Computed values

HSE06 gives RbZnInBr6 in P312, #149 a unit cell volume (Z = 1) of 321.6 Å³.
r2SCAN+rVV10 gives Rb2CN2 in C2/m a volume of the conventional unit cell of 201.2 Å³, a number of formula units Z of 2 and a volume per atom of 20.12 Å³.
PET-OMat-S (machine-learned potential) gives Cr3SnO in P-4m2, #115 (remark: doubtful) a volume of the conventional unit cell (Z = 1) of 82.33 Å³.
r2SCAN+rVV10 predicts that C2H8Br2N4S2Se in P21/c has a cell volume (76 atoms) of 1030 Å³ and a volume per atom of 13.55 Å³.